Computed values

Crystal  Space group  Method  Remark  Energy of mixing ΔE_mix (reference states: CaF₂ and HgF₂, both in space group Fm-3m) [meV/atom]
CaHgF4  P4/mmm  DFT (LDA)  doubtful: it includes the strain energy of another functional's geometry  3.619